Computed values

Crystal & Symmetry & Case & Functional & Remark & Result \\
\hline
FeRu$_{4}$CoAl$_{6}$ & Amm2 & - & PBEsol+DMFT & not the ground state & largest persistent d-electron local moment in the paramagnet 1.589 μB; highest instantaneous on-site magnetic moment of the d electrons 2.116 μB; quasiparticle mass renormalisation 2.273 \\
BaC2O4·2H2O & P21/c & - & r²SCAN+rVV10 & - & electron m* (∥ c) 2.0 m0; conduction-band effective mass along b 10 m0 \\
ordered Hg$_{0.5}$Cd$_{0.5}$Te & Pmn2$_{1}$ & point defect $\mathrm{N_{Te}}$, 2a site (0, 0.42, 0.87), most favorable growth conditions for the defect & r²SCAN+rVV10 with HSE06 band edges & - & defect formation energy at mid-gap 3.71 eV \\
gallium nitride & - & $\mathrm{V_{Ga}}$–$\mathrm{Zn_{Ga}}$ complex & HSE06 & Zn_Ga–v_Ga(-4) may not be converged; Zn_Ga–v_Ga can rearrange into a lower defect; shallow levels aren't counted & lowest stable charge state -4 e \\
CsYbCoS$_{3}$ & Cmcm & - & HSE06 & - & density of states within about 0.4 eV of the Fermi energy 0.027 states/eV per atom; spin polarization near the Fermi level -33.04 %; max. atomic spin moment m$_{s}$ 2.294 μB \\
Y$_{3}$Mg$_{2}$Au$_{4}$ & Amm2 & - & r2SCAN & - & Bader partial charge averaged over Y sites 1.74 e; Bader partial charge averaged over Mg sites 1.45 e; Bader partial charge averaged over Au sites -2.03 e \\
palladium diselenide & P2$_{1}$/c & point defect $\mathrm{F_{Se}}$ & DD-RSH-CAM & - & (-1/0) thermodynamic transition level above the valence band edge 0.66 eV; (-1/0) thermodynamic transition level below the conduction band edge 0.41 eV \\
ilmenite cadmium metastannate & R$\bar{3}$ & (10$\bar{1}$0)-plane biaxial strain: +2.4%, cell clamped out of plane & r2SCAN & - & mean nearest-neighbour distance 2.112 Å; shortest Cd–neighbor distance in the first coordination shell 2.258 Å; d$_{max}$ from Cd to its first coordination shell 2.548 Å \\
BaZnIn$_{3}$ & I4mm & - & r2SCAN & - & B$_{0}$ 44 GPa \\
AlBN$_{2}$ & P$\bar{4}$m2 & pressurized to 2.5 GPa & LDA & - & volume 7.8 Å³ per atom \\
Sr$_{2}$RuNbO$_{6}$ (3 0 1) & I4/m & - & r2SCAN & - & E$_{surf}$ 1.46 J/m^2 \\
stannite-type CuZn$_{2}$InSe$_{4}$ & - & point defect $\mathrm{Li_{Zn}}$, at the allowed chemical potentials that minimize its formation energy & r²SCAN with HSE06 band edges & - & defect formation energy at mid-gap 0.20 eV \\
BaPd3Sn2 & P6mm & (0001) surface, ending in half a plane of Sn over Ba & r2SCAN & - & electron work function 3.21 eV \\
SrMn$_{3}$Al$_{9}$ & C2/m & - & r2SCAN & - & elastic constant C$_{44}$ 76.3 GPa; elastic constant C$_{55}$ 60.7 GPa; elastic constant C$_{66}$ 59.9 GPa; elastic constant C$_{15}$ 3.7 GPa; elastic constant C$_{25}$ -2.1 GPa; elastic constant C$_{35}$ -3.8 GPa \\
P63/mmc Dy(10-11) on Fm-3m CaTe(100) & - & - & r²SCAN+rVV10 & this method failed a lab check: work of separation & interfacial work of separation 1.11 J/m^2 \\
KLi$_{2}$Ga$_{2}$Ge$_{2}$ & R$\bar{3}$m & - & r2SCAN & - & η$_{Q}$(Ga) 0.00; magnitude of the Ga quadrupole coupling constant 27.0 MHz; Ga NQR frequency ν$_{NQR}$ (highest line) 13.5 MHz; Ge-site V$_{zz}$ -4.15 ×10²¹ V/m²; η$_{Q}$(Ge) 0.00; magnitude of the Ge quadrupole coupling constant 19.7 MHz \\
Pnma GeSe(100)/Pmn2$_{1}$ Cu$_{3}$AsS$_{4}$(010) heterojunction & - & - & r²SCAN+rVV10 with HSE06 band edges & - & ΔE$_{v}$ (GeSe relative to Cu$_{3}$AsS$_{4}$) 0.348 eV; ΔE$_{c}$ (GeSe relative to Cu$_{3}$AsS$_{4}$) 0.710 eV \\
KCdPuTe$_{3}$ & Cmcm & - & r²SCAN+rVV10 & - & electron band mass 4.50 m0 \\
pyrochlore yttrium pyrogermanate & Fd$\bar{3}$m & yttrium 3d5/2 core state & HSE06 & - & binding energy relative to the valence band maximum 153.25 eV \\
Ta$_{2}$Nb$_{4}$W & P$\bar{1}$ & - & r2SCAN & metallic, and in good metals electrons carry most of the heat & ratio of bulk to shear moduli (K/G) 4.30; P-wave velocity V$_{P}$ 4.60 km s⁻¹; shear wave velocity 1.94 km s⁻¹; average sound velocity 2.19 km s⁻¹; Debye temperature 250 K; κ$_{L}$,min 0.69 W/(m·K) \\
ordered YGe$_{0.5}$Si$_{0.5}$ & P2$_{1}$/m & - & r2SCAN & - & R(450 nm) 45 %; R(550 nm) 40 %; R(633 nm) 41 %; R(650 nm) 41 % \\
geikielite (magnesium titanate) & R$\bar{3}$ & point defect $\mathrm{H_{i}}$ & HSE06 & - & (0/+1) thermodynamic transition level above the valence band edge 4.28 eV; (0/+1) thermodynamic transition level below the conduction band edge 1.03 eV; (-1/0) thermodynamic transition level above the valence band edge 4.50 eV; (-1/0) thermodynamic transition level below the conduction band edge 0.81 eV \\
HfTiCN & R3m & - & the Boltzmann equation for a metal (on r²SCAN's electron-phonon coupling, with PBEsol's spin-orbit correction) & - & electron MFP at 300 K (r²SCAN, incl. SOC correction if any) 7.0 nm; phonon-limited electrical resistivity at 300 K 14.52 μΩ·cm; r2SCAN square-wire resistivity ρ (w = 8 nm, T = 300 K, any SOC correction included) 28.1 μΩ·cm; r2SCAN Drude scattering time τ of electrons at 300 K, including any SOC correction 8.9 fs; ratio of worst-direction to best-direction resistivity in r2SCAN, after any SOC correction 1.05; electrical resistivity due to phonon scattering at 300 K in the direction of highest conductivity (r²SCAN plus any spin-orbit coupling correction) 14.07 μΩ·cm \\
MnFePd$_{14}$ & P4/mmm & - & r2SCAN & - & enthalpy of formation -0.15 eV/atom \\
cubic double perovskite strontium zinc tungstate & - & conduction-band electrons & r²SCAN+SOC & - & absolute Seebeck coefficient S(T = 300 K) at doping level N = 1e+18 cm⁻³ -728 μV/K; absolute Seebeck coefficient S(T = 300 K) at doping level N = 1e+19 cm⁻³ -530 μV/K; absolute Seebeck coefficient S(T = 300 K) at doping level N = 1e+20 cm⁻³ -334 μV/K; absolute Seebeck coefficient S(T = 300 K) at doping level N = 1e+21 cm⁻³ -155 μV/K \\
BS$_{2}$F$_{3}$ & C2/c & conduction-band electrons & r²SCAN+SOC & - & absolute Seebeck coefficient S(T = 300 K) at doping level N = 1e+18 cm⁻³ -690 μV/K; absolute Seebeck coefficient S(T = 300 K) at doping level N = 1e+19 cm⁻³ -491 μV/K; absolute Seebeck coefficient S(T = 300 K) at doping level N = 1e+20 cm⁻³ -294 μV/K; absolute Seebeck coefficient S(T = 300 K) at doping level N = 1e+21 cm⁻³ -112 μV/K \\
Hf$_{2}$Ga$_{3}$ & Fdd2 & dilute-limit Mn incorporation & r2SCAN & it replaces Ga; with a chemical potential of -0.39 eV for the replaced atom & solution energy relative to the elemental solute 0.13 eV \\
Zr$_{2}$MoN & Immm & - & optB88-vdW & - & density of states within about 0.2 eV of the Fermi energy 0.735 states/eV per atom; mean magnitude of the group velocity on the Fermi surface 3.086 10⁵ m/s \\
CaPdCl$_{4}$ & I4/mcm & - & AM05 & - & calculated lowest direct bandgap 0.639 eV \\
Os$_{2}$Al$_{3}$ & I4/mmm & - & r2SCAN & - & enthalpy of formation -0.56 eV/atom \\
TiTa & P4/nmm & - & r2SCAN & - & wavelength of the reflectance dip 520 nm; reflectance at the dip 42 % \\
Rb$_{3}$Ce$_{2}$TmS$_{6}$ & C2/m & - & r²SCAN+rVV10 & 4f levels left out & convex hull distance ΔE$_{hull}$ 8 meV atom⁻¹; density ρ 4.37 g cm⁻³; net magnetisation (Tm-4f moments not included) 0.00 μB per formula unit \\